r²SCAN run on CsHP2O6 (P1, no. 1) finished: theoretical density = 2.88 g/cm^3, cohesive energy (E_coh) = 4.85 eV atom⁻¹
r2SCAN+U run on Cs2FeSiO4 (Pc, no. 7) finished: theoretical density = 4.92 g/cm^3, decomposition energy (negative if stable) = 16 meV atom⁻¹
r²SCAN run on copper magnesium tin sulfide (Pm, no. 6) finished: theoretical density = 4.45 g/cm^3, cohesive energy (E_coh) = 3.74 eV atom⁻¹, DOS(E_F) = 0.164 per eV per atom
GGA-PBE run on K2HgO2 (I4/mmm, no. 139), NSP calculation finished: theoretical density = 4.59 g/cm^3, cohesive energy (E_coh) = 2.72 eV atom⁻¹
r²SCAN run on SrIF (Pnma) finished: theoretical density = 4.58 g/cm^3, decomposition energy (negative if stable) = 46 meV atom⁻¹, cohesive energy (E_coh) = 4.41 eV atom⁻¹
GGA-PBE run on Co2Mn2W3O13 (Cmm2, no. 35) finished: theoretical density = 2.69 g/cm^3, decomposition energy (negative if stable) = 144 meV atom⁻¹, cohesive energy (E_coh) = 5.84 eV atom⁻¹
r²SCAN run on KBaSrIr (P3m1, no. 156) finished: theoretical density = 3.94 g/cm^3, cohesive energy (E_coh) = 3.02 eV atom⁻¹, DOS(E_F) = 0.63 per eV per atom
r²SCAN run on Na3Nb3O6(BO3)2 (P-62m, no. 189) finished: theoretical density = 3.68 g/cm^3, decomposition energy (negative if stable) = 57 meV atom⁻¹, cohesive energy (E_coh) = 6.10 eV atom⁻¹